r2SCAN run on CaIrVO6 in C2/c finished: conduction-band effective mass = 5.90 m0
r2SCAN run on TlC3H2S in P-1 finished: conduction-band effective mass = 0.70 m0
r²SCAN+rVV10 run on Ge2SiF8 in C2/m finished: conduction-band effective mass = 1.60 m0
r2SCAN run on Ba3Sc2O5F2 in I4/mmm finished: conduction-band effective mass = 0.74 m0
r²SCAN+rVV10 run on PS2Se2Y in P-1 finished: conduction-band effective mass = 0.93 m0
optB88-vdW run on scheelite-type BaO4W in I4_1/a, [001], [110] shear strain component = +4.5% (remark: doubtful) finished: conduction-band effective mass = 1.55 m0
PBEsol run on Ga5N2P2As in Imm2 finished: conduction-band effective mass = 0.07 m0
r2SCAN run on YSc2InN4 in P4mm finished: conduction-band effective mass = 0.31 m0
r2SCAN run on AgSiF5 in C2/c finished: conduction-band effective mass = 0.64 m0
r2SCAN run on K3Sr(CO3)(PO4) in P21/m finished: conduction-band effective mass = 0.64 m0
r²SCAN+U run on Ba2MnNbO6 in C2/c finished: conduction-band effective mass = 0.98 m0
r2SCAN run on KCdBe2F8 in C2/m finished: conduction-band effective mass = 14.00 m0
PBEsol+D3(BJ) run on wurtz-stannite AgCd2GaS4, uniaxial [001] strain of -2.4% finished: conduction-band effective mass = 0.14 m0
LDA run on CoCuH6K2 in P-3m1 finished: conduction-band effective mass = 0.80 m0
r2SCAN run on AgAuS3 in P2_1/c finished: conduction-band effective mass = 0.62 m0
r²SCAN+rVV10 run on C8H19N2O2PS2 in P-1 finished: conduction-band effective mass = 9.10 m0